First-principles data

r²SCAN run on Nb2AuC (R3m, rhombohedral) finished: absorption of a small sphere in water (400 to 700 nm) = 13 μm²/μm³, absorption of a small sphere in water (700 to 1350 nm) = 4.6 μm²/μm³
r²SCAN run on Sr3Rh4Sn4 (I-43m) finished: absorption of a small sphere in water (400 to 700 nm) = 21 μm²/μm³, absorption of a small sphere in water (700 to 1350 nm) = 7.8 μm²/μm³
r²SCAN run on Mg2AuAl (P63/mmc, hexagonal) finished: absorption of a small sphere in water (400 to 700 nm) = 9.9 μm²/μm³, absorption of a small sphere in water (700 to 1350 nm) = 4.5 μm²/μm³
r²SCAN run on Zr12In3Al (P4/mmm, tetragonal) finished: absorption of a small sphere in water (400 to 700 nm) = 15 μm²/μm³, absorption of a small sphere in water (700 to 1350 nm) = 4.5 μm²/μm³
r²SCAN run on BaCa2Ag2 (I4/mmm) finished: absorption of a small sphere in water (400 to 700 nm) = 61 μm²/μm³, absorption of a small sphere in water (700 to 1350 nm) = 4.8 μm²/μm³
r²SCAN run on Ba2Ni4Ga3Sn (P-4m2, tetragonal) finished: absorption of a small sphere in water (400 to 700 nm) = 25 μm²/μm³, absorption of a small sphere in water (700 to 1350 nm) = 5.5 μm²/μm³
r²SCAN run on SrIrGa2 (Pmmn) finished: absorption of a small sphere in water (400 to 700 nm) = 21 μm²/μm³, absorption of a small sphere in water (700 to 1350 nm) = 6.0 μm²/μm³
r²SCAN run on HoCuAs2 (P4/nmm, tetragonal) finished: absorption of a small sphere in water (400 to 700 nm) = 16 μm²/μm³, absorption of a small sphere in water (700 to 1350 nm) = 6.0 μm²/μm³
r²SCAN run on Er5Mg24 (I-43m, cubic) finished: absorption of a small sphere in water (400 to 700 nm) = 14 μm²/μm³, absorption of a small sphere in water (700 to 1350 nm) = 3.4 μm²/μm³
r²SCAN run on Dy2Rh3Ge5 (Ibam, orthorhombic) finished: absorption of a small sphere in water (400 to 700 nm) = 14 μm²/μm³, absorption of a small sphere in water (700 to 1350 nm) = 6.9 μm²/μm³
r²SCAN run on FeCoRh6 (P4/mmm, tetragonal) finished: absorption of a small sphere in water (400 to 700 nm) = 8.0 μm²/μm³, absorption of a small sphere in water (700 to 1350 nm) = 2.1 μm²/μm³
r²SCAN run on ScMgCu (P-62m, hexagonal) finished: absorption of a small sphere in water (400 to 700 nm) = 28 μm²/μm³, absorption of a small sphere in water (700 to 1350 nm) = 4.8 μm²/μm³
r²SCAN run on Sc2Pt2Ga3Sn (Cm, monoclinic) finished: absorption of a small sphere in water (400 to 700 nm) = 13 μm²/μm³, absorption of a small sphere in water (700 to 1350 nm) = 4.5 μm²/μm³
r²SCAN run on RhPtZn2 (Fm-3m) finished: absorption of a small sphere in water (400 to 700 nm) = 17 μm²/μm³, absorption of a small sphere in water (700 to 1350 nm) = 6.4 μm²/μm³
r²SCAN run on Hf7B6CN2 (Cmmm, orthorhombic) finished: absorption of a small sphere in water (400 to 700 nm) = 14 μm²/μm³, absorption of a small sphere in water (700 to 1350 nm) = 6.4 μm²/μm³
r²SCAN run on Ca2PdAu6 (P-3m1, trigonal) finished: absorption of a small sphere in water (400 to 700 nm) = 22 μm²/μm³, absorption of a small sphere in water (700 to 1350 nm) = 5.6 μm²/μm³
r²SCAN run on SrZnAs2 (I4/mmm, tetragonal) finished: absorption of a small sphere in water (400 to 700 nm) = 13 μm²/μm³, absorption of a small sphere in water (700 to 1350 nm) = 11 μm²/μm³
r²SCAN run on NiGaSi (F-43m, cubic) finished: absorption of a small sphere in water (400 to 700 nm) = 13 μm²/μm³, absorption of a small sphere in water (700 to 1350 nm) = 8.0 μm²/μm³
r²SCAN run on YSc2Cu2 (Cmcm, orthorhombic) finished: absorption of a small sphere in water (400 to 700 nm) = 25 μm²/μm³, absorption of a small sphere in water (700 to 1350 nm) = 7.7 μm²/μm³
r²SCAN run on ScRuCuGa (F-43m, cubic) finished: absorption of a small sphere in water (400 to 700 nm) = 16 μm²/μm³, absorption of a small sphere in water (700 to 1350 nm) = 8.0 μm²/μm³
r²SCAN run on Mg6Ga2Al (C2/m) finished: absorption of a small sphere in water (400 to 700 nm) = 5.6 μm²/μm³, absorption of a small sphere in water (700 to 1350 nm) = 1.6 μm²/μm³
r²SCAN run on Zr2RuRh (P4/mmm, tetragonal) finished: absorption of a small sphere in water (400 to 700 nm) = 13 μm²/μm³, absorption of a small sphere in water (700 to 1350 nm) = 6.3 μm²/μm³
r²SCAN run on Sc3RuGa3 (C2/m, monoclinic) finished: absorption of a small sphere in water (400 to 700 nm) = 18 μm²/μm³, absorption of a small sphere in water (700 to 1350 nm) = 5.3 μm²/μm³
r²SCAN run on Y2Sc2BCl5 (C2/m) finished: absorption of a small sphere in water (400 to 700 nm) = 20 μm²/μm³, absorption of a small sphere in water (700 to 1350 nm) = 9.6 μm²/μm³
r²SCAN run on Ti2NbAu (P4/mmm, tetragonal) finished: absorption of a small sphere in water (400 to 700 nm) = 14 μm²/μm³, absorption of a small sphere in water (700 to 1350 nm) = 4.6 μm²/μm³
r²SCAN run on Hf6IrBi2 (P-62m, hexagonal) finished: absorption of a small sphere in water (400 to 700 nm) = 13 μm²/μm³, absorption of a small sphere in water (700 to 1350 nm) = 4.5 μm²/μm³
r²SCAN run on TaVMo6 (Cmmm, orthorhombic) finished: absorption of a small sphere in water (400 to 700 nm) = 10 μm²/μm³, absorption of a small sphere in water (700 to 1350 nm) = 3.8 μm²/μm³
r²SCAN run on NiPd4Pt2 (Cmmm, orthorhombic) finished: absorption of a small sphere in water (400 to 700 nm) = 13 μm²/μm³, absorption of a small sphere in water (700 to 1350 nm) = 2.3 μm²/μm³
r²SCAN run on Ba3Au (P4/mmm) finished: absorption of a small sphere in water (400 to 700 nm) = 44 μm²/μm³, absorption of a small sphere in water (700 to 1350 nm) = 9.8 μm²/μm³
r²SCAN run on Ac (Fm-3m, cubic) finished: absorption of a small sphere in water (400 to 700 nm) = 15 μm²/μm³, absorption of a small sphere in water (700 to 1350 nm) = 4.0 μm²/μm³
r²SCAN run on LaPtAl5 (P4/mmm) finished: absorption of a small sphere in water (400 to 700 nm) = 14 μm²/μm³, absorption of a small sphere in water (700 to 1350 nm) = 6.1 μm²/μm³
r²SCAN run on BaIn3 (Cmcm, orthorhombic) finished: absorption of a small sphere in water (400 to 700 nm) = 12 μm²/μm³, absorption of a small sphere in water (700 to 1350 nm) = 4.5 μm²/μm³